Computed values

Sr2Fe2As2N (C2/m, no. 12) | r²SCAN shifted to the HSE06 gap | theoretical E_onset − E_g 0.08 eV | direct optical absorption onset E_onset at 10 μm⁻¹ 1.63 eV | coefficient of direct absorption for 589 nm light 34 per μm | ideal solar cell efficiency for a 0.5 μm thick absorber with direct absorption only 30.8 %
RhGeS (P21, no. 4) | r2SCAN meta-GGA | average partial charge on rhodium by Bader partitioning -0.04 e | average partial charge on germanium by Bader partitioning 0.59 e | average partial charge on sulfur by Bader partitioning -0.55 e
C19H19NS (P21) | r²SCAN+rVV10 shifted to the HSE06 gap | direct optical absorption onset E_onset at 1 μm⁻¹ 4.09 eV | theoretical E_onset − E_g 0.15 eV | direct optical absorption onset E_onset at 10 μm⁻¹ 4.54 eV | coefficient of direct absorption for 589 nm light 0.00 per μm | ideal solar cell efficiency for a 0.5 μm thick absorber with direct absorption only 0.0 %
InAlPAs (Pmn21, no. 31) | WC | theoretical widest gap in the density of states around E_F 1.122 eV | theoretical HOMO-LUMO gap 1.122 eV
MnCo5Ge3(0001) surface (P63/mcm, no. 193) | r2SCAN meta-GGA (remark: perhaps lowered by a distortion) | E_surf 1.2 J/m²
HfO2(001) (Pbca)/NiSi(001) | r²SCAN+rVV10 (remark: an idealized interface; this method failed its lab check) | frozen-ion inverse interfacial capacitance -0.4 m²/F | clamped-ion EOT penalty -0.1 Å
Ba2GeSbTe5 (Cmc21) | r²SCAN+rVV10 | theoretical band-gap energy (incl. SOC) 0.00 eV
Ni3Rh4Si (I4/mmm, no. 139) | r2SCAN meta-GGA | interband ε_2 at 0.5 eV 93 | interband ε_2 at 0.75 eV 80 | interband ε_2 at 1 eV 73 | interband ε_2 at 1.25 eV 53 | interband ε_2 at 1.5 eV 34 | interband ε_2 at 2 eV 26
Sc3CBi (Pm-3m, no. 221) | the bands' velocities (r²SCAN, with PBEsol's spin-orbit correction) | plasma frequency (r2SCAN, with any SOC correction) 3.99 eV
Rh4IrIn5 (P4/mmm, no. 123) | r2SCAN meta-GGA | second-order elastic constant C11 267 GPa | second-order elastic constant C12 109 GPa | second-order elastic constant C13 157 GPa | second-order elastic constant C33 215 GPa | second-order elastic constant C44 90.2 GPa | second-order elastic constant C66 81.0 GPa
YGe64 (P-43m) | r2SCAN meta-GGA | bulk modulus B 62 GPa
SmZnSn (P63/mmc) | r2SCAN meta-GGA | interband ε_2 at 0.5 eV 3.3 | interband ε_2 at 0.75 eV 11 | interband ε_2 at 1 eV 23 | interband ε_2 at 1.25 eV 27 | interband ε_2 at 1.5 eV 29 | interband ε_2 at 2 eV 22
HfVCo4 (F-43m, no. 216), Zr atom occupying a Hf lattice site, 1 in 4 | PBEsol+DMFT | largest screened d-shell local moment in the paramagnetic phase 0.773 μ_B | instantaneous d-shell moment (maximum over sites) 2.108 μ_B
epsilon-Cu3Sn (Cmcm, no. 63), neutral Sn vacancy, site 4c at 0 0.93 0.25, Sn-rich | r2SCAN meta-GGA (remark: ends as Cu on Sn's site beside a vacancy of Cu) | E_f (unrelaxed) 1.82 eV | Δμ_tot 0.0 μ_B
Y2Zr (C2/m, no. 12) | r2SCAN meta-GGA | average partial charge on yttrium by Bader partitioning 0.76 e | average partial charge on zirconium by Bader partitioning -1.53 e
CsBaB3O6 (P321, no. 150), O vacancy, site 6g at 0.09 0.5 0.7, in the growth that favours it most | r²SCAN with HSE06 band edges (remark: further charges may be stable) | defect formation energy E^f for a mid-gap Fermi level 2.06 eV